r2SCAN with HSE06 band edges run on B2Cu2S3Se (C2, no. 5), Se_B, in the growth that favours it most finished: energy of formation for net charge -2 with the electron chemical potential at the VBM = 6.75 eV, energy of formation for net charge -3 with the electron chemical potential at the VBM = 9.07 eV
r2SCAN+rVV10 with HSE06 band edges run on H10N6P2S (P21/c, no. 14), V_H, site 4e at 0.47 0.23 0.7, in equilibrium with the phases into which the crystal would decompose (remark: further charges may be stable) finished: energy of formation for net charge +1 with the electron chemical potential at the VBM = 0.86 eV, energy of formation for net charge 0 with the electron chemical potential at the VBM = 2.42 eV, energy of formation for net charge -1 with the electron chemical potential at the VBM = 3.81 eV
r2SCAN with HSE06 band edges run on MgN2Sn (Pna21, no. 33), Mg_Sn, in equilibrium with the phases into which the crystal would decompose finished: energy of formation for net charge -1 with the electron chemical potential at the VBM = 4.27 eV, energy of formation for net charge -2 with the electron chemical potential at the VBM = 5.72 eV
r2SCAN with HSE06 band edges run on MgGeAs2 (I-42d), Al on Mg's site, in the growth that favours it most (remark: further charges may be stable) finished: energy of formation for net charge +1 with the electron chemical potential at the VBM = -0.30 eV, energy of formation for net charge -1 with the electron chemical potential at the VBM = 3.16 eV
r2SCAN with HSE06 band edges run on Ba5N6Si2 (P212121, no. 19), O_N, site 4a at 0.14 0.56 0.56, in equilibrium with the phases into which the crystal would decompose finished: energy of formation for net charge +1 with the electron chemical potential at the VBM = -0.93 eV
r2SCAN+rVV10 with HSE06 band edges run on CsLiHgS2 (Cmme), Cs on Hg's site, in the growth that favours it most finished: energy of formation for net charge +1 with the electron chemical potential at the VBM = 2.12 eV, energy of formation for net charge 0 with the electron chemical potential at the VBM = 2.31 eV, energy of formation for net charge -1 with the electron chemical potential at the VBM = 4.30 eV
r2SCAN with HSE06 band edges run on Y4Ga2O9 (P21/c), Zr on Y's site, site 4e at 0.27 0.1 0.8, in the growth that favours it most (remark: further charges may be stable) finished: energy of formation for net charge +1 with the electron chemical potential at the VBM = -3.03 eV
r2SCAN with HSE06 band edges run on BGa7N8 (Cm, no. 8), Cr_Ga, site 4b at 0.34 0.24 0.17, in the growth that favours it most finished: energy of formation for net charge +3 with the electron chemical potential at the VBM = -1.75 eV, energy of formation for net charge +2 with the electron chemical potential at the VBM = -1.38 eV, energy of formation for net charge +1 with the electron chemical potential at the VBM = -0.58 eV, energy of formation for net charge 0 with the electron chemical potential at the VBM = 1.31 eV, energy of formation for net charge -1 with the electron chemical potential at the VBM = 4.34 eV, energy of formation for net charge -2 with the electron chemical potential at the VBM = 8.21 eV
r2SCAN with HSE06 band edges run on Ba2O6SrW (C2/m, no. 12), N_O, site 8j at 0.04 0.27 0.32, in the growth that favours it most finished: energy of formation for net charge +3 with the electron chemical potential at the VBM = -2.64 eV, energy of formation for net charge +2 with the electron chemical potential at the VBM = -1.92 eV, energy of formation for net charge +1 with the electron chemical potential at the VBM = -0.11 eV, energy of formation for net charge 0 with the electron chemical potential at the VBM = 2.13 eV, energy of formation for net charge -1 with the electron chemical potential at the VBM = 3.93 eV
r2SCAN+rVV10 with HSE06 band edges run on Se4Tl3V (I-43m, no. 217), Ce_Tl, in the growth that favours it most finished: energy of formation for net charge +3 with the electron chemical potential at the VBM = -1.09 eV, energy of formation for net charge +2 with the electron chemical potential at the VBM = -0.94 eV, energy of formation for net charge +1 with the electron chemical potential at the VBM = 0.19 eV, energy of formation for net charge 0 with the electron chemical potential at the VBM = 1.73 eV, energy of formation for net charge -1 with the electron chemical potential at the VBM = 3.35 eV, energy of formation for net charge -2 with the electron chemical potential at the VBM = 5.90 eV
r2SCAN with HSE06 band edges run on PtSbSi (Pbca, no. 61), C_Sb, in the growth that favours it most finished: energy of formation for net charge 0 with the electron chemical potential at the VBM = 5.62 eV, energy of formation for net charge -1 with the electron chemical potential at the VBM = 5.62 eV
r2SCAN+rVV10 with HSE06 band edges run on chalcopyrite AgGaSe2, Ga_Se, in the growth that favours it most (remark: further charges may be stable) finished: energy of formation for net charge +3 with the electron chemical potential at the VBM = 2.01 eV, energy of formation for net charge +2 with the electron chemical potential at the VBM = 2.52 eV, energy of formation for net charge +1 with the electron chemical potential at the VBM = 2.04 eV, energy of formation for net charge 0 with the electron chemical potential at the VBM = 2.79 eV, energy of formation for net charge -1 with the electron chemical potential at the VBM = 3.85 eV, energy of formation for net charge -2 with the electron chemical potential at the VBM = 6.22 eV